Simulation summary

| formula | symmetry | theory | remark | result |
|---|---|---|---|---|
| Fe1 La3 O6 | Cmc2₁ | PBEsol+SOC | - | total magnetic moment 5.00 μB/formula unit |
| Br1 Mg2 P7 | P3̄1m | r²SCAN | - | total spin moment 0.00 μB/formula unit |
| Co2PdAu6 | C2/m | PBEsol | another spin order may be lower | net moment 3.86 μB/formula unit |
| C1 I2 Sc2 | R3̄m | r2SCAN+rVV10 | - | net magnetic moment 0.00 μB per formula unit |
| Cl6 Cs2 Na1 Ti1 | Fm3̄m | PBEsol | - | net moment m per formula unit 1.0 Bohr magnetons |
| Al1 Cu1 Ga2 Rb2 S8 Zn2 | Cc | r²SCAN | - | net moment m per formula unit 0.00 Bohr magnetons |
| Pb2NiWO6 | Fm-3m | r2SCAN+U | - | magnetic moment 0.00 μB/formula unit |
| Bi1 Fr5 H2 | Ibam | r2SCAN+rVV10 | - | net moment 0.00 μB/formula unit |
| Mn1 P1 Te3 | C2/m | r2SCAN+rVV10 | - | net magnetic moment 0.00 μB per formula unit |
| NaCuCoF5 | P-1 | r2SCAN+U | - | net magnetic moment 2.0 μB/formula unit |
| H3 N3 Th2 | Cm | r2SCAN+rVV10 | - | total magnetic moment 0.00 μB per formula unit |
| LiOH·H2O | C2/m | r2SCAN+rVV10 | - | net moment 0.00 μB/formula unit |
| BaCaCuH5 | Ama2 | r2SCAN+rVV10 | - | net magnetic moment 0.00 μB per formula unit |
| Sm2CuS4 | I4/mmm | PBEsol | another spin order may be lower | magnetic moment 10.28 μB/formula unit |
| Li7CaBi | P3m1 | r2SCAN+rVV10 | - | total magnetic moment 0.00 μB per formula unit |
| Ag2 Se3 Sn1 Te1 Zn1 | Cm | r2SCAN+rVV10 | - | magnetic moment 0.00 μB per formula unit |
| Li2 Pb2 S3 | C2/m | r2SCAN+rVV10 | - | total spin moment 0.00 μB/formula unit |
| Bi3 F1 I1 Li1 O3 S1 | P2₁/m | r2SCAN+rVV10 | - | magnetic moment per formula unit 0.00 μB |
| Cd1 Hg2 S1 Se2 | Cmc2₁ | HSE06+D3 | - | net magnetic moment 0.00 μB per formula unit |
| BaSr3Ti4O12 | P4/mmm | HSE06 | - | magnetic moment 0.00 μB/formula unit |
| Ca2MnAs2 | Cmc21 | r²SCAN | - | net moment 0.00 μB/formula unit |
| B2 Na3 O6 Sc1 | P3̄m1 | r²SCAN | - | total spin moment 0.00 μB per formula unit |
| Yb4Mg3Ga | Im-3m | r²SCAN | - | total spin moment 0.62 μB per formula unit |
| Cs1 Cu2 Se4 Ta1 | Ama2 | r²SCAN | - | total magnetic moment per formula unit 0.00 μB |